Calculations on a (101) film of Mg3RhAg2 (about 9 Å thick (on the ordered crystal's own axes), with Cd for the outermost Ag) with PBEsol+DMFT yield a Sommerfeld coefficient of 5.094 mJ/(mol K²). With DFT-r2SCAN, we obtain for MoNi12Cu3 in P4/mmm an energy above the convex hull of 44 meV atom⁻¹, an atomization energy per atom of 4.54 eV per atom, a total DOS at the Fermi energy of 0.79 per eV per atom, a γ_bare of 29.8 mJ/(mol K²) and a mass density of 9.41 g/cm3. With r2SCAN+rVV10, we obtain for Pt2SnS6 in C2/m, no. 12 a vibrational contribution to the entropy at 50 K of 19.8 J/(mol K), a vibrational contribution to the entropy at 100 K of 63.9 J/(mol K), a vibrational contribution to the entropy at 200 K of 158.4 J/(mol K), a vibrational contribution to the entropy at 298 K of 233.1 J/(mol K), a vibrational contribution to the entropy at 600 K of 378.9 J/(mol K) and a vibrational contribution to the entropy at 1000 K of 491.4 J/(mol K). With DFT-r2SCAN, we obtain for Sc3AsTe2 in C2/m, no. 12 an energy above the convex hull of 41 meV atom⁻¹, an atomization energy per atom of 4.69 eV per atom, a total DOS at the Fermi energy of 0.58 per eV per atom, a γ_bare of 8.16 mJ/(mol K²), a mass density of 5.40 g/cm3 and a heat of formation with spin-orbit effects included of -1.432 eV per atom. With PBEsol+DMFT, we obtain for Ti2N in P-3m1 (on the lattice of Hf2N) a Sommerfeld coefficient of 8.187 mJ/(mol K²). Calculations on Ba2CoAgC in P4/mmm, no. 123 (at 1.5 GPa) with PBEsol+DMFT yield a Sommerfeld coefficient of 17.560 mJ/(mol K²). Calculations on ordered Sn0.5Si0.5HfO4 in Immm, no. 71 with PET-OMAD-S (machine-learned potential) yield a lowest optical phonon frequency at Γ (imaginary shown as negative) of 49.77 cm-1, an average linear thermal expansion coefficient at 300 K of 4.349 ×10⁻⁶ K⁻¹, a Grüneisen parameter at 300 K of 1.025, a Cp (300 K) of 110.58 J/(mol K) and a third-law entropy at 298.15 K of 104.28 J/(mol K). With PBEsol+DMFT, we obtain for ZrHfNbN3 in P3m1, no. 156 (-1.5% biaxial strain in the (0001) plane) a Sommerfeld coefficient of 5.130 mJ/(mol K²). Calculations on Sc6RuSe2 in P-62m with PBEsol+DMFT yield a Sommerfeld coefficient of 17.559 mJ/(mol K²). Calculations on LaScNi2Ga2 in P-3m1, no. 164 with DFT-r2SCAN yield an energy above the convex hull of 32 meV atom⁻¹, an atomization energy per atom of 4.45 eV per atom, a total DOS at the Fermi energy of 0.83 per eV per atom, a γ_bare of 11.76 mJ/(mol K²) and a mass density of 6.64 g/cm3. With PBEsol+DMFT, we obtain for ordered WVS0.5Te3.5 in P3m1, no. 156 (+2% biaxial strain in the (0001) plane) a Sommerfeld coefficient of 19.902 mJ/(mol K²). With r2SCAN+rVV10, we obtain for ordered CeTe0.5Se1.5 in Pma2, no. 28 an energy above the convex hull of 35 meV atom⁻¹, an atomization energy per atom of 5.04 eV per atom, a total DOS at the Fermi energy of 0.07 per eV per atom, a γ_bare of 0.51 mJ/(mol K²), a mass density of 6.72 g/cm3 and a heat of formation with spin-orbit effects included of -1.821 eV per atom. Calculations on CaCoP in P2_13, no. 198 with DFT-r2SCAN yield an energy above the convex hull of 111 meV atom⁻¹, an atomization energy per atom of 4.20 eV per atom, a total DOS at the Fermi energy of 0.27 per eV per atom, a γ_bare of 1.89 mJ/(mol K²) and a mass density of 4.15 g/cm3. With DFT-r2SCAN, we obtain for LaY in R-3m an energy above the convex hull of 33 meV atom⁻¹, an atomization energy per atom of 3.99 eV per atom, a total DOS at the Fermi energy of 1.07 per eV per atom, a γ_bare of 5.06 mJ/(mol K²) and a mass density of 5.43 g/cm3. Calculations on Nb5V in C2/m, no. 12 with PBEsol+DMFT at 600 K with a fixed double counting yield a proportion of states on the magnetic ions at the poorer edge of the DMFT band gap, defined as 0 if the gap is absent or set by a broad band of 0.00 % and an electronic heat capacity coefficient by DMFT of 26.34 mJ/(mol K²). Calculations on Y2Cu4GaSi3 in P-4m2, no. 115 with DFT-r2SCAN yield an energy above the convex hull of 21 meV atom⁻¹, an atomization energy per atom of 4.64 eV per atom, a total DOS at the Fermi energy of 0.29 per eV per atom, a γ_bare of 6.7 mJ/(mol K²) and a mass density of 6.16 g/cm3. Calculations on Cs3Ag2PuBr9 in P-3m1, no. 164 with r2SCAN+U yield an energy above the convex hull of 13 meV atom⁻¹, a total DOS at the Fermi energy of 0.36 per eV per atom, a γ_bare of 12.8 mJ/(mol K²), a mass density of 4.92 g/cm3 and a DOS at the Fermi level (SOC included) of 0.42 per eV per atom. Calculations on Ca2Pd7ZnP3 in I-4m2 with DFT-r2SCAN yield an energy above the convex hull of 0.0 meV atom⁻¹, an atomization energy per atom of 4.26 eV per atom, a total DOS at the Fermi energy of 0.32 per eV per atom, a γ_bare of 9.8 mJ/(mol K²) and a mass density of 7.52 g/cm3. Calculations on amorphous Si19.43O55.48Na17.67Ca3.89Mg2.83Al0.71 with r2SCAN+rVV10 (remark: a learned potential made the glass; the cells have voids) yield a vibrational contribution to the entropy at 300 K of 2.21 k_B per atom and a zero-point energy per atom of 82.7 meV atom⁻¹. With DFT-r2SCAN, we obtain for SrGa4 in I4/mmm, no. 139 an energy above the convex hull of 0.0 meV atom⁻¹, an atomization energy per atom of 3.11 eV per atom, a total DOS at the Fermi energy of 0.18 per eV per atom, a γ_bare of 2.10 mJ/(mol K²) and a mass density of 5.82 g/cm3. Calculations on PdAgCuS4 in Imma, no. 74 with PBEsol+DMFT yield a Sommerfeld coefficient of 8.197 mJ/(mol K²). With r2SCAN, harmonic, we obtain for Fe13Ge3 in Pm-3m an edge wavenumber ratio ν_high/ν_low for the first gap in the r2SCAN lattice vibration spectrum (1 in the absence of a gap) of 1, an E_ZPE (r2SCAN) of 37.3 meV atom⁻¹ and a harmonic vibrational entropy at 298 K from r2SCAN of 461 J/(mol K). Calculations on Co2RuZnC in P4/mmm with DFT-r2SCAN yield an energy above the convex hull of 148 meV atom⁻¹, an atomization energy per atom of 4.87 eV per atom, a total DOS at the Fermi energy of 0.54 per eV per atom, a γ_bare of 6.40 mJ/(mol K²) and a mass density of 8.75 g/cm3. Calculations on Co2(TeO3)F2 in Pnma, no. 62 with r2SCAN+U yield a Cv(50 K) of 27.2 J/(mol K), a Cv(100 K) of 77.6 J/(mol K), a Cv(200 K) of 136.8 J/(mol K), a Cv(298 K) of 163.2 J/(mol K), a Cv(600 K) of 188.0 J/(mol K) and a Cv(1000 K) of 195.2 J/(mol K).